{"compound": "La1 Ru1 Sn2", "space_group": "P21/m", "method": "DFT (r2SCAN)", "theoretical bandgap energy [eV]": 0.00}
{"compound": "Ge2 Si3 Sn5", "space_group": "Imm2", "system": "ε_biax = -2.4% in the (100) plane, all other strains zero", "method": "hybrid DFT (HSE06)", "theoretical bandgap energy [eV]": 0.00}
{"compound": "iridarsenite (iridium diarsenide)", "system": "based on the r2SCAN crystal structure", "expt.": "optical gap 1.0 eV (300 K, direct, approximate)", "method": "G0W0 from r²SCAN, plus r²SCAN's shift by spin-orbit coupling", "theoretical bandgap energy [eV]": 1.17}
{"compound": "Ag9 Cu1", "space_group": "Pmmm", "method": "hybrid DFT (HSE06)", "theoretical bandgap energy [eV]": 0.00}
{"compound": "Au1 Pd3 Zn6", "space_group": "P21/m", "method": "DFT (r2SCAN)", "theoretical bandgap energy [eV]": 0.00}
{"compound": "SrAuAs", "space_group": "P-6m2", "system": "-1.2% biaxial strain in the (0001) plane", "method": "hybrid DFT (HSE06)", "theoretical bandgap energy [eV]": 0.00}
{"compound": "cesium sodium scandium chloride double perovskite", "space_group": "Fm-3m", "method": "hybrid DFT (HSE06)", "theoretical bandgap energy [eV]": 5.57}
{"compound": "Fr1 Ga1 O2", "space_group": "Ima2", "method": "DFT (r2SCAN)", "theoretical bandgap energy [eV]": 3.54}